Ba3AuGa (Fmmm) by DFT-r2SCAN → main component V_zz of the EFG tensor at Ga -5.06 ×10²¹ V/m², Ga-site field-gradient asymmetry parameter 0.40, abs(C_Q) for Ga 20.9 MHz, highest nuclear quadrupole resonance frequency of gallium 10.7 MHz
Cs4HfTe4 (I-42m) by r2SCAN+rVV10 → main component V_zz of the EFG tensor at Cs 4.53 ×10²¹ V/m², Cs-site field-gradient asymmetry parameter 0.06, abs(C_Q) for Cs 0.376 MHz, highest nuclear quadrupole resonance frequency of cesium 0.080 MHz, main component V_zz of the EFG tensor at Hf -0.74 ×10²¹ V/m², Hf-site field-gradient asymmetry parameter 0.00
Ti4AuSiC2 (P-6m2) by DFT-r2SCAN → main component V_zz of the EFG tensor at Si -8.35 ×10²¹ V/m², Si-site field-gradient asymmetry parameter 0.00, main component V_zz of the EFG tensor at C 0.14 ×10²¹ V/m², C-site field-gradient asymmetry parameter 0.00
Sc4Co4Ge7 (I4/mmm) by DFT-r2SCAN → main component V_zz of the EFG tensor at Co 1.97 ×10²¹ V/m², Co-site field-gradient asymmetry parameter 0.60, abs(C_Q) for Co 20.0 MHz, highest nuclear quadrupole resonance frequency of cobalt 4.12 MHz
Ca3Cu8Sn4 (P63mc) by DFT-r2SCAN → main component V_zz of the EFG tensor at Ca -1.25 ×10²¹ V/m², Ca-site field-gradient asymmetry parameter 0.49, abs(C_Q) for Ca 1.23 MHz, highest nuclear quadrupole resonance frequency of calcium 0.257 MHz
K5Na3Br8 (R-3m) by r2SCAN+rVV10 → main component V_zz of the EFG tensor at Na 0.145 ×10²¹ V/m², Na-site field-gradient asymmetry parameter 0.88, abs(C_Q) for Na 0.364 MHz, highest nuclear quadrupole resonance frequency of sodium 0.204 MHz
YSc3Pd8Sn4 (R-3m) by DFT-r2SCAN → main component V_zz of the EFG tensor at Y -2.88 ×10²¹ V/m², Y-site field-gradient asymmetry parameter 0.00
Hf2Ta5Co6 (R-3m) by DFT-r2SCAN → main component V_zz of the EFG tensor at Hf -23.7 ×10²¹ V/m², Hf-site field-gradient asymmetry parameter 0.04, abs(C_Q) for Hf 1931 MHz, highest nuclear quadrupole resonance frequency of hafnium 414 MHz, main component V_zz of the EFG tensor at Co 3.17 ×10²¹ V/m², Co-site field-gradient asymmetry parameter 0.57
Ba2Pd4GeBi3 (P-4m2) by r2SCAN+rVV10 → main component V_zz of the EFG tensor at Ba -0.91 ×10²¹ V/m², Ba-site field-gradient asymmetry parameter 0.22, abs(C_Q) for Ba 5.22 MHz, highest nuclear quadrupole resonance frequency of barium 2.63 MHz, main component V_zz of the EFG tensor at Ge -9.33 ×10²¹ V/m², Ge-site field-gradient asymmetry parameter 0.00
YCo3Al2 (P6/mmm) by DFT-r2SCAN → main component V_zz of the EFG tensor at Y 0.80 ×10²¹ V/m², Y-site field-gradient asymmetry parameter 0.00, main component V_zz of the EFG tensor at Co 4.91 ×10²¹ V/m², Co-site field-gradient asymmetry parameter 0.13, abs(C_Q) for Co 49.9 MHz, highest nuclear quadrupole resonance frequency of cobalt 10.7 MHz
Fe4Pt5Cu (P4/mmm) by DFT-r2SCAN → main component V_zz of the EFG tensor at Cu -0.50 ×10²¹ V/m², Cu-site field-gradient asymmetry parameter 0.00, abs(C_Q) for Cu 2.64 MHz, highest nuclear quadrupole resonance frequency of copper 1.32 MHz
LaNiAl9 (P6_3/mmc) by DFT-r2SCAN → main component V_zz of the EFG tensor at La -4.19 ×10²¹ V/m², La-site field-gradient asymmetry parameter 0.00, abs(C_Q) for La 20.8 MHz, highest nuclear quadrupole resonance frequency of lanthanum 4.47 MHz, main component V_zz of the EFG tensor at Ni 0.28 ×10²¹ V/m², Ni-site field-gradient asymmetry parameter 0.00
Rb2AgLuF6 (I4/m) by DFT-r2SCAN → main component V_zz of the EFG tensor at Lu 1.04 ×10²¹ V/m², Lu-site field-gradient asymmetry parameter 0.00, abs(C_Q) for Lu 87.7 MHz, highest nuclear quadrupole resonance frequency of lutetium 18.8 MHz
SrCaGa (C2/m) by DFT-r2SCAN → main component V_zz of the EFG tensor at Sr -1.99 ×10²¹ V/m², Sr-site field-gradient asymmetry parameter 0.98, abs(C_Q) for Sr 14.6 MHz, highest nuclear quadrupole resonance frequency of strontium 2.24 MHz, main component V_zz of the EFG tensor at Ca 1.25 ×10²¹ V/m², Ca-site field-gradient asymmetry parameter 0.10
ordered Zr3In0.5Al0.5 (Pm-3) by DFT-r2SCAN → main component V_zz of the EFG tensor at Zr 11.2 ×10²¹ V/m², Zr-site field-gradient asymmetry parameter 0.07, abs(C_Q) for Zr 47.7 MHz, highest nuclear quadrupole resonance frequency of zirconium 14.3 MHz, main component V_zz of the EFG tensor at In 0.00 ×10²¹ V/m², main component V_zz of the EFG tensor at Al 0.00 ×10²¹ V/m²
Ti2Sn (Pnma) by DFT-r2SCAN → main component V_zz of the EFG tensor at Sn 8.28 ×10²¹ V/m², Sn-site field-gradient asymmetry parameter 0.21